Within DFT-r2SCAN, tetragonal PdS [P4₂/mmc] is found to have an optical dielectric constant (real part, 633 nm) of 18 and an ε_2 at 633 nm of 15.